{"compound": "trirutile zinc tantalate", "method": "r2SCAN", "hole Fröhlich coupling constant": 3.12, "binding energy of the hole polaron [meV]": 271, "averaged LO-phonon energy E_LO [meV]": 83}
{"compound": "Nb₂WC₃", "space_group": "Cm", "method": "BEEF-vdW", "DOS within ~0.2 eV of E_F [states/eV per atom]": 0.645}
{"compound": "HfYN₂", "space_group": "R3̄m", "method": "PET-OMAD-S (machine-learned potential)", "remark": "without LO-TO splitting", "top zone-centre optical mode [1/cm]": 558}
{"compound": "MgZnO2", "space_group": "Pmc21", "system": "Li on Mg's site", "method": "r2SCAN with HSE06 band edges", "remark": "further charges may be stable", "ZPL energy for electron capture by the 0 charge state [eV]": 2.65, "lattice relaxation energy for electron capture by the 0 charge state [eV]": 0.83, "⟨ħω⟩ (e⁻ capture, initial q = 0) [meV]": 54, "Huang–Rhys factor (lower bound) for electron capture in the 0 charge state": 15.3, "classical barrier height E_b for radiationless electron capture at defect charge 0 [eV]": 1.00, "photoluminescence peak energy for radiative recombination of a conduction-band electron with the defect in charge state 0 [eV]": 1.82}
{"compound": "AlZr₄", "space_group": "I4/m", "system": "(0 0 1) slab, 8.5 Å film", "method": "r2SCAN+rVV10", "remark": "doubtful: it includes the strain energy of another functional's geometry", "surface energy σ [J/m^2]": 1.78}
{"compound": "C₂H₉Ag₂N₂S₃Sb", "space_group": "Pc", "method": "r2SCAN+rVV10", "ratio of bulk to shear moduli (K/G)": 2.46, "longitudinal acoustic velocity [km/s]": 3.43, "transverse wave speed c_T [km/s]": 1.76, "average sound speed v_avg [km/s]": 1.97, "Debye temperature (Θ_D) [K]": 254, "minimum lattice thermal conductivity [W m⁻¹ K⁻¹]": 0.72}
{"compound": "Ca4Mg4Sn3Ge", "space_group": "I4mm", "method": "PBEsol", "bulk modulus B [GPa]": 43}
{"compound": "potassium cuprate(III)", "space_group": "C2/m", "system": "(2 0 1̄) slab", "method": "r2SCAN+U", "remark": "may be polar", "surface energy σ [J/m^2]": 1.23}